Simulation summary

Task: estimate the r2SCAN meta-GGA result for Sc5Ir4Au (P4/mmm).
Answer: interband ε2 (3 eV) 7.4 and interband ε2 (5 eV) 17